orthorhombic RbNa2AgO2 (space group Pnnm, orthorhombic) | r2SCAN meta-GGA (remark: doubtful) | hole mass (harmonic mean over directions) 5.611 m_e
tetragonal CaTeSe2 (space group P4/mmm, tetragonal) | r²SCAN+rVV10 | interband ε2 (3 eV) 1.1 | interband ε2 (5 eV) 2.9
triclinic C6H10Cl2N2O (space group P-1, triclinic) | r²SCAN+rVV10 | elastic constant (C44) 7.1 GPa | elastic constant (C55) 14.9 GPa | elastic constant (C66) 10.5 GPa | elastic constant (C14) 3.2 GPa | elastic constant (C15) -10.0 GPa | elastic constant (C16) -3.0 GPa
I4/mmm Dy2O2Te(103)/F-43m GaAs(110) | r²SCAN+rVV10 with HSE06 band edges (remark: 4f levels left out) | valence offset (film less substrate) -0.122 eV | conduction offset (film less substrate) 0.240 eV
orthorhombic Ce2AcUO8 (space group Pmmm, orthorhombic) | r²SCAN+U | mean Bader charge (Ce) 2.42 e | mean Bader charge (Ac) 2.28 e | mean Bader charge (U) 2.87 e | mean Bader charge (O) -1.25 e
Cr2Rh9Pt (space group P-1) | r2SCAN meta-GGA | states at Fermi level with spin-orbit coupling 1.02 per eV per atom | cohesive energy with spin-orbit coupling 5.05 eV/atom
rhombohedral ordered In0.5Al0.5P0.75As0.25 (space group R3m, rhombohedral), uniaxial [0001] strain of +2% | r2SCAN meta-GGA | mean transverse strain -0.420 %
monoclinic Sr3CuNb2O9 (space group C2/m, monoclinic) | r2SCAN meta-GGA | electron density of states mass 5.5 m_e | effective density of conduction states at 300 K 3.3e+20 per cm³ | distance to the next conduction band of its spin 0.98 eV | hole mass 1.7 m_e | hole density of states mass 4.4 m_e | effective density of valence states at 300 K 2.3e+20 per cm³
CoZr6Cl15 (space group Im-3m), at 600 K | r2SCAN meta-GGA | isochoric heat capacity 1.65 MJ/(m³ K) | cubic forces at classical thermal displacements percent of harmonic 26
rhombohedral RbDyS2 (space group R-3m, rhombohedral), point defect Zr_Dy, in the growth limit that most favours this defect | r²SCAN+rVV10 with HSE06 band edges (remark: further charges may be stable) | formation energy with Fermi level in mid gap -0.55 eV
AlIn3P2AsSb (space group P1) | r2SCAN meta-GGA | formation energy -0.38 eV/atom
α-Y2TiO5, point defect N_O, Wyckoff 4c, x = 0.27, y = 0.25, z = 0.38 | r²SCAN with HSE06 band edges (remark: further charges may be stable) | zero phonon line (electron capture at charge 0) 3.09 eV | relaxation energy (electron capture at charge 0) 1.28 eV | mean phonon energy (electron capture at charge 0) 64 meV | lower bound on the Huang Rhys factor (electron capture at charge 0) 20.0 | emission peak if radiative (electron capture at charge 0) 1.81 eV
tetragonal PuOBr (space group P4/nmm, tetragonal) | PBEsol+U | computed band gap 1.60 eV
monoclinic BaMg2Al2N4 (space group Cm, monoclinic), p-type transport | HSE06 + SOC | highest power factor over relaxation time (300 K) 10 ×10¹⁰ W/(m K² s) | highest power factor over relaxation time (600 K) 29 ×10¹⁰ W/(m K² s) | highest power factor over relaxation time (900 K) 44 ×10¹⁰ W/(m K² s)
tetragonal FeSnRuO6 (space group P42nm, tetragonal) | r2SCAN meta-GGA | formation energy -1.47 eV/atom
hexagonal TiIrGe (space group P-62c, hexagonal) | r2SCAN meta-GGA | formation energy -0.78 eV/atom
Hf3Ti2Cu3 (space group Immm) | r2SCAN meta-GGA | resistivity times mean free path along worst axis 24.3 ×10⁻¹⁶ Ω m²
tetragonal Li2HgSiO4 (space group I-42m, tetragonal) | r2SCAN meta-GGA | computed band gap 1.70 eV
Cm ScAl3N4(010) [wurtzite (11-20)] with an I41/amd YSi2(103) overlayer | r²SCAN+rVV10 (remark: this method failed a lab check: work of separation) | work of separation 1.38 J/m²
CrAl2 (space group I41/amd), (001) surface, 5.8 Å film | HISS (remark: doubtful: it includes the strain energy of another functional's geometry) | surface energy 1.18 J/m2
β-Ga2O3(100) covered by LaB6 | r²SCAN with HSE06 band edges (remark: this method failed its lab check) | electron barrier 0.17 eV | hole barrier 4.02 eV
tetragonal Hf5CoRh4 (space group P4/mmm, tetragonal) | r²SCAN + SOC | orbital moments (spins along c, Co) 0.073 μB | orbital moments (spins along a, Co) 0.073 μB
rutile (TiO2), point defect Au_Ti | r²SCAN with HSE06 band edges (remark: further charges may be stable) | unpaired electrons (charge +1) 0.00 | unpaired electrons (charge -1) 0.00 | unpaired electrons (charge -2) 1 | unpaired electrons (charge -3) 0.00
tetragonal La2Cu3AgGe4 (space group P-4m2, tetragonal) | r2SCAN meta-GGA | mean Bader charge (La) 1.55 e | mean Bader charge (Cu) -0.25 e | mean Bader charge (Ag) -0.38 e | mean Bader charge (Ge) -0.49 e